At the vdW-DF-cx level, Pb$_{3}$CdS$_{2}$Se$_{2}$ (R3m) shows a unit cell volume (hexagonal axes, 24 atoms) of 627.5 Å³.